Compound  Space group  System  Functional  Result
FeRhGa2  P4/mmm  -  r2SCAN + spin-orbit coupling  Rh orbital moment for magnetization along the c axis 0.005 μB
Ge3C  P63mc  -  PBEsol  intrinsic resistivity at 300 K 58.4 uOhm cm
Ag0.067Pt0.933S  P42/mmc  random solid solution  r2SCAN  ΔH_f -0.50 eV/atom
RbSnSeS2  P-1  -  HSE06  calculated lowest direct bandgap 2.43 eV; calculated band gap with SOC 2.06 eV; calculated smallest direct gap including spin–orbit coupling (SOC) 2.43 eV
actinium chloride (AcCl3)  P63/m  -  r2SCAN+rVV10  per-atom electron population of the occupied Ac(6d) states 1.6; per-atom electron population of the occupied Ac(5f) states 0.4; occupied Ac 5f band center relative to the valence band maximum -1.35 eV; per-atom electron population of the occupied Cl(3p) states 5.4; occupied Cl 3p band center relative to the valence band maximum -1.27 eV
CaZn2WN4  Pmn21  -  r2SCAN  highest phonon frequency ω_max 914 1/cm; maximum ω_LO(Γ) 914 1/cm; phonon band centre 359 1/cm; Θ_D from the first moment of the phonon DOS 689 K; largest gap in the vibrational density of states (VDOS) 157 1/cm; vibrational zero-point energy 66.8 meV per atom
hafnium selenide (Hf2Se3)  P-31c  neutral missing Hf atom (V_{Hf}) (site 2 of 3), 40 atoms per supercell  r2SCAN  average outward relaxation of the first-neighbor shell around the defect 0.012 Å; largest atomic shift in the host crystal 0.096 Å
SrSn3Br8  R-3m  -  r2SCAN+rVV10  energy above hull (E_hull) 52 meV per atom; crystal binding energy relative to isolated atoms 3.19 eV/atom; volumetric mass density 4.35 g/cc; formation energy with SOC -1.168 eV/atom